Calculated properties

Within r2SCAN meta-GGA, LaIrZnAl (R3m) is found to have a perceptual lightness L* of 75, a CIE a* of 7, a b* of 0.00 and a CIELAB chroma of 7.
Within r2SCAN meta-GGA, Y2In3Ga2 (Cmmm) is found to have a perceptual lightness L* of 83, a CIE a* of 1, a b* of 2 and a CIELAB chroma of 3.
Cu2Pt3 (P-3m1) was studied in r2SCAN meta-GGA, where its perceptual lightness L* equals 85, its CIE a* equals 1, its b* equals 5 and its CIELAB chroma equals 5.
Within r2SCAN meta-GGA, AgAlMgSc (F-43m) is found to have a perceptual lightness L* of 74, a CIE a* of 4, a b* of 7 and a CIELAB chroma of 8.